Simulation summary

ZnIn2SeS3 in P1
functional: r2SCAN and r2SCAN+rVV10
remark: signs depend on the cell's orientation
linear electrooptic coefficient r63 (ionic term): -1.02 pm/V
linear electrooptic coefficient r52 (ionic term): -0.52 pm/V
linear electrooptic coefficient r41 (ionic term): -0.50 pm/V
linear electrooptic coefficient r43 (ionic term): -0.19 pm/V
linear electrooptic coefficient r22 (ionic term): -0.23 pm/V
linear electrooptic coefficient r62 (ionic term): -0.13 pm/V

WMo3S8 in P-6m2
functional: r2SCAN and r2SCAN+rVV10
remark: signs depend on the cell's orientation
linear electrooptic coefficient r22 (ionic term): -0.01 pm/V

BiGaS3 in Ama2
functional: r2SCAN and r2SCAN+rVV10
remark: signs depend on the cell's orientation
linear electrooptic coefficient r23 (ionic term): -1.84 pm/V
linear electrooptic coefficient r42 (ionic term): -1.15 pm/V
linear electrooptic coefficient r51 (ionic term): 2.41 pm/V
linear electrooptic coefficient r33 (ionic term): -1.19 pm/V
linear electrooptic coefficient r13 (ionic term): 0.62 pm/V

BaSrTeS in R3m
functional: r2SCAN and r2SCAN+rVV10
remark: signs depend on the cell's orientation
linear electrooptic coefficient r51 (ionic term): 0.28 pm/V
linear electrooptic coefficient r13 (ionic term): 0.23 pm/V
linear electrooptic coefficient r22 (ionic term): 0.04 pm/V
linear electrooptic coefficient r33 (ionic term): 0.52 pm/V

ZnBeS2 in Pmc21
functional: r2SCAN
remark: signs depend on the cell's orientation
linear electrooptic coefficient r33 (ionic term): 0.22 pm/V
linear electrooptic coefficient r23 (ionic term): 0.04 pm/V
linear electrooptic coefficient r42 (ionic term): -0.02 pm/V
linear electrooptic coefficient r51 (ionic term): 0.04 pm/V
linear electrooptic coefficient r13 (ionic term): -0.11 pm/V

Sr2Al2GeO7 in P21
functional: r2SCAN
remark: signs depend on the cell's orientation
linear electrooptic coefficient r43 (ionic term): 0.40 pm/V
linear electrooptic coefficient r12 (ionic term): -0.23 pm/V
linear electrooptic coefficient r41 (ionic term): -0.18 pm/V
linear electrooptic coefficient r22 (ionic term): -0.11 pm/V
linear electrooptic coefficient r52 (ionic term): -0.01 pm/V
linear electrooptic coefficient r63 (ionic term): 0.02 pm/V

zinc-blende GaAs in F-43m
functional: r2SCAN
remark: signs depend on the cell's orientation
linear electrooptic coefficient r41 (ionic term): 1.01 pm/V

RhSbSe in P213
functional: r2SCAN
remark: signs depend on the cell's orientation
linear electrooptic coefficient r41 (ionic term): 0.22 pm/V

CaSO4 in P6222
functional: r2SCAN
remark: signs depend on the cell's orientation
linear electrooptic coefficient r41 (ionic term): 0.14 pm/V

Cs4Au6S5 in P31m
functional: r2SCAN and r2SCAN+rVV10
remark: signs depend on the cell's orientation
linear electrooptic coefficient r33 (ionic term): -0.66 pm/V
linear electrooptic coefficient r13 (ionic term): 0.10 pm/V
linear electrooptic coefficient r11 (ionic term): 0.02 pm/V
linear electrooptic coefficient r51 (ionic term): -0.60 pm/V